First-principles data

When Fr3TlCl4 (francium thallium chloride) (space group #13) is calculated with r2SCAN+rVV10, the volume of the unit cell is 654.6 Å³ and the number of formula units Z is 2.
When chalcopyrite GaAlAs2 is calculated with r2SCAN+rVV10, the volume of the unit cell is 361.9 Å³ and the number of formula units Z is 4.
We ran PBEsol on Zr5Sn3 intermetallic (space group #193) and found that its volume of the unit cell (Z = 2) is 353.5 Å³ and its volume per atom is 22.09 Å³.
We ran PBEsol on AlInTe2 (aluminum indium telluride) (space group #8) and found that its volume of the unit cell is 218.2 Å³ and its number of formula units Z is 2.
When PbHgTe2 (lead mercury telluride) (space group #160) is calculated with PBE+D3(BJ), the volume of the unit cell (hexagonal axes) is 449.4 Å³ and the number of atoms in the cell is 12.
When SnGeSi2S8 (space group Pmmm) is calculated with PBEsol, the volume of the unit cell is 230.9 Å³ and the number of formula units Z is 1.
When SnGe (tin germanide) (space group #164) is calculated with PBE, the volume of the unit cell is 121.5 Å³, the number of atoms in the cell is 4 and the volume per atom is 30.38 Å³.
We ran r2SCAN on Ba4TaN4 (space group P-1) and found that its volume of the unit cell is 416.5 Å³, its number of atoms in the cell is 18 and its volume per atom is 23.14 Å³.